DFT results

Q: What does DFT-r2SCAN give for K₂NaLu₃O₆ (C2/m)?
A: The total spin moment is 0.00 μB/formula unit.